## ZrHfSbAs (space group No. 164)
GGA-PBEsol results
E_f: -0.95 eV/atom

## VHfSc2O6 (space group No. 146)
r2SCAN+U results
avg. spin mag. moment per V (own + induced): 3 μ_B

## LaTl3Sb2Se6 (space group No. 12)
r2SCAN+rVV10 results
magnitude of e²qQ/h at the Sb site: 27.1 MHz
highest pure quadrupole resonance frequency of antimony: 7.96 MHz

## film of cubic MgS(100) on orthorhombic Si2CN4(100)
r2SCAN+rVV10 with HSE06 band edges results
hole barrier from MgS into Si2CN4: 0.150 eV
electron barrier from Si2CN4 into MgS: -1.78 eV